Simulation summary

CaLuAlO<sub>4</sub> in Pc, no. 7 | r2SCAN | unit-cell volume 154.8 Å³ | number of formula units Z 2
Sc<sub>2</sub>AgZn in P4/mmm, no. 123 | PET-MAD-S 1.6 (machine-learned potential) | unit-cell volume (Z = 1) 77.50 Å³
LaSeI in Pmmn, no. 59 | r2SCAN | conventional cell volume (Z = 2) 257.0 Å³ | volume per atom 42.84 Å³
B2 CaCd | LDA | cell volume (2 atoms) 51.55 Å³
AsNbSe<sub>4</sub> in Cmmm, no. 65 | PET-OMat-S (machine-learned potential) | cell volume 304.1 Å³ | number of atoms in the cell 12
Mg6Se5S in P-62m | PBEsol | cell volume V (Z = 1) 238.0 Å³ | volume per atom 19.83 Å³
FrCs<sub>3</sub>Cl<sub>4</sub> in Cmmm, no. 65 | HSE06 | unit cell volume (Z = 2) 709.7 Å³
Pb<sub>2</sub>Sn<sub>2</sub>S<sub>3</sub>Te in Pmmm, no. 47 | r2SCAN | unit cell volume 220.8 Å³ | number of atoms in the cell 8
MgSnCl6 in R-3 | SevenNet-l3i5 (machine-learned potential) | conventional cell volume (hexagonal axes, Z = 3) 588.3 Å³ | volume per atom 24.51 Å³
YRh<sub>4</sub>B<sub>4</sub> in P4<sub>2</sub>/n, no. 86 | r2SCAN | volume of the unit cell (18 atoms) 222.7 Å³ | volume per atom 12.37 Å³
Cu<sub>3</sub>Ga<sub>2</sub>P<sub>4</sub> in R3m, no. 160 | r2SCAN+rVV10 | unit cell volume (hexagonal axes) 911.5 Å³ | number of formula units Z 6 | volume per atom 16.88 Å³
ideal β-cristobalite germania | PET-OMAD-S+D3(BJ) (machine-learned potential) | unit cell volume 498.4 Å³ | number of atoms in the cell 24 | volume per atom 20.77 Å³
HfTiN in Cmmm, no. 65 | r2SCAN | unit cell volume 165.7 Å³ | number of formula units Z 4
Cs2PoBr6 in Fm-3m | r2SCAN | unit-cell volume 1389 Å³ | number of formula units Z 4 | volume per atom 38.58 Å³
Re2CuAl in Pmmm | PBEsol | unit cell volume (Z = 1) 55.38 Å³
InGaAsSb in Pmm2, no. 25 | LDA | volume of the conventional unit cell 224.2 Å³ | number of formula units Z 2
SrGa2AsH2 in Cm | r2SCAN | cell volume V 454.1 Å³ | number of atoms in the cell 24
ScOF in Pca21 | r2SCAN+rVV10 | unit cell volume (Z = 4) 133.2 Å³
Hf3Fe2In in P4/mmm | PBEsol | unit cell volume (6 atoms) 102.3 Å³ | volume per atom 17.06 Å³
Ti<sub>3</sub>Ga in Cmcm, no. 63 | HSE06 | unit cell volume 257.9 Å³ | number of atoms in the cell 16
Sn<sub>2</sub>TiTe<sub>2</sub>Se<sub>4</sub> in C2/m, no. 12 | rev-vdW-DF2 (remark: doubtful: it relaxed to a cell whose proportions differ from the given one's by over 8%) | cell volume V (Z = 2) 481.1 Å³
CuF<sub>3</sub> (copper(III) fluoride) in R-3c, no. 167 | HSE06 (remark: doubtful) | cell volume (hexagonal axes) 312.2 Å³ | number of atoms in the cell 24
InGa4Al2N7 in R3m | PET-OMAD-S (machine-learned potential) | cell volume (hexagonal axes, 42 atoms) 490.5 Å³
B2PSb in R3m | r2SCAN | unit-cell volume (hexagonal axes) 356.1 Å³ | number of formula units Z 6
Cu9Au2Zn in P4/mmm | r2SCAN | cell volume 152.0 Å³ | number of atoms in the cell 12
1T-PtS2 in P-3m1 | LDA | volume of the unit cell 49.54 Å³ | number of atoms in the cell 3
HgGeSb<sub>2</sub>Te<sub>5</sub> in P3m1, no. 156 | rev-vdW-DF2 | unit-cell volume (9 atoms) 272.1 Å³
Ti<sub>4</sub>CuN<sub>2</sub> in Cmcm, no. 63 | r2SCAN | unit cell volume 336.0 Å³ | number of formula units Z 4
Pb<sub>3</sub>Zn<sub>3</sub>Se<sub>4</sub>Te<sub>2</sub> in P3m1, no. 156 | AM05 | unit cell volume (12 atoms) 392.6 Å³
MnPd<sub>2</sub>O<sub>3</sub> in Ama2, no. 40 | r2SCAN | unit cell volume 300.0 Å³ | number of formula units Z 4
HfZrTa<sub>4</sub>Mo<sub>2</sub>C<sub>6</sub> in Pm, no. 6 | PBEsol | cell volume 171.0 Å³ | number of formula units Z 1 | volume per atom 12.21 Å³
Zr3Rh2PdAl3 in P-62m | r2SCAN-L | cell volume V 156.7 Å³ | number of formula units Z 1